{"compound": "KCdCO3F", "space_group": "P-6c2, no. 188", "system": "conduction electrons", "method": "r2SCAN + SOC", "S (300 K, doping 1e+18 cm⁻³) [uV/K]": -418, "S (300 K, doping 1e+19 cm⁻³) [uV/K]": -226, "S (300 K, doping 1e+20 cm⁻³) [uV/K]": -76}